DFT results

Q: What does DFT (PBEsol) give for TaNb4Ge3 in I4/mcm?
A: The volume of the conventional unit cell (32 atoms) is 522.5 Å³.

Task: estimate the BEEF-vdW result for Pd$_{2}$AuIn$_{3}$ in P$\bar{3}$m1.
Answer: unit cell volume (6 atoms) 117.4 Å³ and volume per atom 19.57 Å³